{"formula": "C9H11Cl3N2O5", "sg": "P-1", "xc": "r2SCAN+rVV10", "minimum carbon–chlorine bond distance d_min [Å]": 1.77}
{"formula": "tetragonal InSn2Sb", "sg": "I-42d", "xc": "r2SCAN+rVV10", "main component Vzz of the EFG tensor at In [×10²¹ V/m²]": -0.04, "main component Vzz of the EFG tensor at Sn [×10²¹ V/m²]": -21.5, "asymmetry parameter of the electric field gradient at Sn": 0.58, "main component Vzz of the EFG tensor at Sb [×10²¹ V/m²]": 1.23, "asymmetry parameter of the electric field gradient at Sb": 0.00, "absolute value of eQV_zz/h at the antimony nucleus [MHz]": 16.2}
{"formula": "rhombohedral MgAgCl3", "sg": "R-3", "xc": "DFT-r2SCAN", "E_form [eV per atom]": -1.5}
{"formula": "tetragonal La2Rh3IrSb4", "sg": "P-4m2", "case": "Sb-121 Mossbauer data", "xc": "DFT-r2SCAN", "mean IS (vs. InSb) [mm/s]": 1.82}
{"formula": "orthorhombic BaAu2P4", "sg": "Fddd", "xc": "DFT-r2SCAN", "E_form [eV per atom]": -0.6}
{"formula": "orthorhombic LaMg7Ag5", "sg": "Imm2", "xc": "DFT-r2SCAN", "elastic stiffness C11 [GPa]": 115, "elastic stiffness C12 [GPa]": 38.5, "elastic stiffness C13 [GPa]": 34.4, "elastic stiffness C22 [GPa]": 110, "elastic stiffness C23 [GPa]": 31.0, "elastic stiffness C33 [GPa]": 106}
{"formula": "orthorhombic SmCoGe2", "sg": "Cmcm", "xc": "DFT-r2SCAN", "pressure coefficient of the highest-frequency mode [cm-1/GPa]": 4.0, "Gruneisen parameter of the highest phonon mode": 1.46, "minimum mode Grüneisen parameter for frequencies at or above 50 cm-1": 0.6, "bulk modulus B [GPa]": 112}
{"formula": "La12InSi5", "sg": "Immm", "xc": "DFT-r2SCAN", "5d-projected local density of states at the Fermi level per eV per lanthanum atom": 0.97, "4f-projected local density of states at the Fermi level per eV per lanthanum atom": 0.081, "5s-projected local density of states at the Fermi level per eV per indium atom": 0.007, "5p-projected local density of states at the Fermi level per eV per indium atom": 0.26, "3p-projected local density of states at the Fermi level per eV per silicon atom": 0.14}
{"formula": "Sn3Bi2Sb6", "sg": "R-3m", "case": "121Sb Mössbauer spectrum", "xc": "r2SCAN+rVV10", "mean IS (vs. InSb) [mm/s]": -1.90}
{"formula": "Sc2Pt2In3Ge", "sg": "Cm", "xc": "DFT-r2SCAN", "ε1 at 633 nm": 1.6, "imaginary relative permittivity (2nk) at 633 nm": 23}
{"formula": "BiOI/ZrSe2 van der Waals heterostructure", "xc": "r2SCAN+rVV10 with HSE06 band edges", "conduction band offset ΔEc (positive if lower in ZrSe2) [eV]": 0.0954}
{"formula": "Li2TiV3O8", "sg": "R-3m", "xc": "r2SCAN+U", "wavelength of the dip in reflectivity [nm]": 630, "reflectance at the dip [%]": 8}
{"formula": "a-In0.58Sn0.42O1.71", "xc": "r2SCAN+rVV10", "remark": "a learned potential made the glass", "density [g/cm^3]": 6.770, "Young's modulus of elasticity [GPa]": 116.385, "average number of nearest neighbors per cation": 5.767, "average bond distance [Å]": 2.120, "energy of formation ΔEf [eV per atom]": -1.769}
{"formula": "tetragonal NiPtAl2", "sg": "P4/mmm", "xc": "PET-OMat-S (machine-learned potential)", "mean atomic volume [Å3/atom]": 14}
{"formula": "TlSrFe2Br8", "sg": "P1", "xc": "r2SCAN+U+rVV10", "conduction-band effective mass [m_0]": 46.00}
{"formula": "hexagonal LaZnGe", "sg": "P6/mmm", "xc": "DFT-r2SCAN", "density [g/cm^3]": 6.574, "nearest-neighbor distance averaged over all atoms [Å]": 2.808, "lattice parameter a [Å]": 4.490, "c lattice constant [Å]": 8.014, "average distance from the Zn site to its 3 nearest neighbors [Å]": 2.592}